Calculated properties

r2SCAN predicts that the Ba-Rh-Ga compound Ba₂Rh₂Ga₃ in No. 14 has a distance to the convex hull of 50 meV per atom, a cohesive energy Ec of 3.98 eV per atom, a N(EF) of 0.62 per eV per atom, a band value of the electronic specific heat coefficient of 10.29 mJ/(mol K²) and a mass per unit volume of 6.35 g/cm³.

r2SCAN predicts that La₂TaIr₄Si₃ (lanthanum tantalum iridium silicide) in No. 115 has a distance to the convex hull of 13 meV per atom, a cohesive energy Ec of 6.85 eV per atom, a N(EF) of 0.70 per eV per atom, a band value of the electronic specific heat coefficient of 16.5 mJ/(mol K²), a mass per unit volume of 11.92 g/cm³ and a formation energy with SOC of -1.017 eV per atom.